According to SevenNet-0 (machine-learned potential), TaLaMg₂O₆ (space group R3̄) has a conventional cell volume (hexagonal axes, Z = 3) of 394.3 Å³ and a volume per atom of 13.14 Å³.
At the r2SCAN level, Ge3MoN4 (space group C2) shows a conventional cell volume of 1947 Å³ and a number of formula units Z of 18.
At the MACE-MPA-0 (machine-learned potential) level, B2 PtSc (space group Pm3̄m) shows a conventional cell volume (2 atoms) of 35.79 Å³.
According to PBEsol, Tl₄CdSb₄Te (space group R3m) has a conventional cell volume (hexagonal axes) of 1091 Å³, a number of formula units Z of 3 and a volume per atom of 36.35 Å³.